Calculated properties

AcTh2GeN5 [#140]
functional: r2SCAN
energy of formation: -1.4 eV per atom

tetragonal perovskite KMnF3 [#140], -3% strain applied along the [001] axis
functional: PET-OMat-S+D3(BJ) (machine-learned potential)
remark: not the ground state
energy relative to the unstrained cell: 4.335 meV/atom
uniaxial stress, positive in tension: -3.217 GPa

AgAlGeSe4 [#82]
functional: r2SCAN+rVV10 shifted to the HSE06 gap
calculated onset above band gap: 0.12 eV
onset of direct absorption at 10 per μm: 2.77 eV
direct absorption at 589 nm: 0.00 per μm
efficiency of an ideal solar cell 0.5 μm thick by direct absorption: 9.9 %

ScHf2Ni4Si4 [Immm]
functional: r2SCAN
volume: 14 Å³ per atom

K3Ga2As2 [#71]
functional: r2SCAN+rVV10
daylight through a 10 nm film: 56 %
width of hyperbolic range: 0.47 eV
mean interband ε2 from 800 to 2500 nm: 1.3

Hg3Se2Br2 [#12]
functional: r2SCAN+rVV10
distance to the next valence band: 0.13 eV

CaAuAl [P-62m], on the lattice of CaCuAl
functional: HSE06
calculated band gap: 0.0 eV

V5Sb [Cmmm]
functional: r2SCAN
wavelength (dip in reflectance): 610 nm
reflectance (dip in reflectance): 51 %

Ba2Pd6BiSb [#12]
functional: r2SCAN+rVV10
nearest neighbours (Pd–Sb): 2.60 Å
nearest neighbours (Pd–Bi): 2.69 Å
nearest neighbours (Ba–Pd): 3.30 Å

CaCeN2 [#141]
functional: r2SCAN+SOC
valence spin splitting: 0.00 meV
valence spin splitting coefficient α: 0.00 eV Å
conduction spin splitting: 0.00 meV
conduction spin splitting coefficient α: 0.00 eV Å

C12H18Fe3N4O18 [#2]
functional: HSE06
calculated least direct gap: 1.56 eV

monolayer GaSe on Td-MoTe2
functional: r2SCAN+rVV10 with HSE06 band edges
remark: this method failed a lab check: a barrier's change between two contacts, against spectra
electron barrier: 1.23 eV
hole barrier: 1.76 eV

ZnGaAlAs2Se [#31]
functional: a photovoltaic cell's simulation (drift-diffusion, with HSE06's gap and AMSET on r2SCAN's bands)
cell efficiency under the laser at 638 nm: 46.8 %
fill factor under the laser at 638 nm: 81 %
short-circuit current per watt under the laser at 638 nm: 424 mA/W
open-circuit voltage under the laser at 638 nm: 1.36 V

InSbO4·H2O [#2]
functional: r2SCAN
density: 4.78 g/cm³
energy above competing phases: 164 meV/atom
cohesive energy: 3.95 eV/atom

NiRhSn4 [#140]
functional: r2SCAN
unscreened plasma energy of free electrons: 4.30 eV
least unscreened plasma energy over polarisations: 3.98 eV
lowest plasmon: 14.82 eV
sunlight absorbed by an opaque piece: 41 %
daylight through a 10 nm film: 21 %
width of hyperbolic range: 0.00 eV

C16H10AuN6NaS6 [P21/c]
functional: r2SCAN+rVV10
gap slope with pressure: -62.9 meV/GPa
calculated gap slope with log volume: 0.78 eV
calculated least direct gap slope with log volume: 0.78 eV
hydrostatic bulk modulus: 12.4 GPa

LiCrBr4 [P2/m], at 300 K
functional: r2SCAN+U+rVV10
lattice thermal conductivity: 2.8 W/(m K)
isotopically pure lattice thermal conductivity: 2.8 W/(m K)
lattice thermal conductivity in 100 nm grains: 2.2 W/(m K)
lattice thermal diffusivity: 1.7 mm²/s
isochoric heat capacity: 1.60 MJ/(m³ K)
heat capacity weighted anharmonic linewidth percent of frequency: 4.5

Sc3GaO6 [#36]
functional: r2SCAN
shear modulus: 73.6 GPa
Young's modulus: 193 GPa
Poisson ratio: 0.31
density: 4.52 g/cm³
hydrostatic bulk modulus: 172 GPa
universal anisotropy index: 1.5

PbBiBS4 [#4]
functional: r2SCAN+rVV10 shifted to the HSE06 gap
refractive index at 589 nm (nearly perpendicular to the ab plane): 2.87
refractive index at 589 nm (at 7° from a): 3.03
refractive index at 589 nm (along b): 3.37

Ba5PbS6 [C2/m]
functional: HSE06
calculated band gap: 3.1 eV

SnS [#36], hole transport
functional: r2SCAN+SOC
highest power factor over relaxation time (300 K): 12 ×10¹⁰ W/(m K² s)
highest power factor over relaxation time (600 K): 38 ×10¹⁰ W/(m K² s)
highest power factor over relaxation time (900 K): 66 ×10¹⁰ W/(m K² s)

Tl4CdF6 [#167]
functional: r2SCAN
energy above hull: 42 meV/atom
cohesive energy: 3.35 eV/atom
density: 8.06 g/cm³
formation energy with spin-orbit coupling: -1.941 eV/atom

Co3VSe2S2 [#35]
functional: r2SCAN shifted to the HSE06 gap
refractive index at long wavelengths: 3.14
electronic permittivity: 9.89
refractive index at 589 nm: 4.15
birefringence at long wavelengths: 0.372
birefringence at 589 nm: 0.345
onset of direct absorption at 1 per μm: 1.78 eV

ordered HgSe0.25S0.75 [#31], hole transport
functional: r2SCAN+SOC
remark: The undoped crystal's own electrons and holes change the coefficient by 10 μV/K or more up to 10¹⁹ per cm³ at 300 K, up to 10²⁰ at 600 K and up to 10²⁰ at 900 K, and the second set's often at heavier doping and lower temperature too. Those values, of which some even have their sign reversed, hang on the overlap, and on giving electrons and holes the same relaxation time. r2SCAN can close a real gap
Seebeck coefficient at 900 K (doping 1e+18 per cm³): -56 μV/K
Seebeck coefficient at 900 K (doping 1e+19 per cm³): -32 μV/K
Seebeck coefficient at 900 K (doping 1e+20 per cm³): 162 μV/K
Seebeck coefficient at 900 K (doping 1e+21 per cm³): 126 μV/K